Calculated properties

4H-ZnS (P6₃mc), initialized in the P63mc phase
functional: PET-OMat-S (machine-learned potential)
total energy with respect to the P3m1 structure: 0.83 meV per atom